Simulation summary

DFT (r2SCAN) gives AgMoPd4 in Pmmm a maximum distance from Mo to its first-shell neighbors of 2.771 angstrom.